Simulation summary

Calculations on Heusler MnNi₂Sb with DFT (PBE) yield a unit-cell volume of 222.2 Å³ and a number of formula units Z of 4.
With PET-OMat-S (machine-learned potential), we obtain for hcp cadmium metal (P6₃/mmc) a volume of the conventional unit cell of 45.34 Å³ and a number of atoms in the cell of 2.
With DFT (r2SCAN), we obtain for CaC2-III (C2/m) a cell volume of 194.9 Å³, a number of atoms in the cell of 12 and a volume per atom of 16.24 Å³.
With DFT (PBEsol), we obtain for AgTe₂V (R3̄m) (remark: not the ground state) a unit cell volume (hexagonal axes) of 275.1 Å³ and a number of formula units Z of 3.
With DFT (r2SCAN), we obtain for Ba₈Cd₃Cu₃Zn₂ (P1) a cell volume V (16 atoms) of 580.5 Å³.
Calculations on vacancy-ordered double perovskite rubidium hexabromotellurate with HSEsol yield a conventional cell volume (Z = 4) of 1230 Å³.
Calculations on bismuth oxyselenide (I4/mmm) with vdW-DF-cx yield a cell volume of 189.9 Å³ and a number of atoms in the cell of 10.
With DFT (r2SCAN), we obtain for AuS₂Sr (R3̄m) (remark: doubtful: the cell's symmetry or starting geometry may have kept it from a lower structure) a unit cell volume (hexagonal axes) of 397.1 Å³, a number of atoms in the cell of 12 and a volume per atom of 33.09 Å³.
Calculations on BCCu₂In₂Rh₄ (I4/mmm) with DFT (r2SCAN) yield a unit cell volume of 267.8 Å³ and a number of formula units Z of 2.
With DFT (r2SCAN), we obtain for aluminium tantalate (I4₁md) a unit-cell volume (24 atoms) of 247.4 Å³.
Calculations on AlAu₂Ca (P6₃/mmc) with DFT (PBE) yield a volume of the conventional unit cell (Z = 2) of 169.4 Å³ and a volume per atom of 21.18 Å³.
With DFT (PBEsol), we obtain for B₄CrLa (Cmmm) a unit-cell volume (24 atoms) of 254.1 Å³.
Calculations on NNbO₃Ti (P2₁) with DFT (r2SCAN) yield a volume of the unit cell of 131.5 Å³ and a number of formula units Z of 2.
With PBE+D3(BJ), we obtain for CdI2-type tin(IV) selenide a volume of the unit cell (3 atoms) of 76.36 Å³ and a volume per atom of 25.45 Å³.
With PET-OMat-S (machine-learned potential), we obtain for InGaN2 (P3m1) a cell volume of 55.63 Å³ and a number of formula units Z of 1.
With DFT (PBE), we obtain for As₄NiPt (P2₁/c) a conventional cell volume (12 atoms) of 210.8 Å³.
Calculations on CGeSi (P3m1) with WC yield a conventional cell volume of 83.83 Å³ and a number of formula units Z of 2.
Calculations on HfMoN (Pm) with DFT (r2SCAN) yield a volume of the unit cell (Z = 4) of 162.3 Å³.
With MACE-MPA-0 (machine-learned potential), we obtain for LuMn2Sn2 (I4/mmm) (remark: not the ground state) a volume of the unit cell (Z = 2) of 203.2 Å³ and a volume per atom of 20.32 Å³.
Calculations on Br₆In₂W (Fm3̄m) with DFT (PBEsol) yield a cell volume (36 atoms) of 1024 Å³.
With HSE06+D3, we obtain for AsBiSe₃ (Pnma) a volume of the unit cell of 494.2 Å³, a number of formula units Z of 4 and a volume per atom of 24.71 Å³.
Calculations on diamond cubic silicon with DFT (PBE) yield a unit cell volume (8 atoms) of 163.5 Å³ and a volume per atom of 20.44 Å³.
With rVV10, we obtain for C₃Ge₄Si₄Zr₃ (R3m) a unit-cell volume (hexagonal axes) of 743.0 Å³ and a number of formula units Z of 3.
Calculations on Sn7Si3 (R3m) with HISS yield a cell volume (hexagonal axes) of 888.8 Å³ and a number of formula units Z of 3.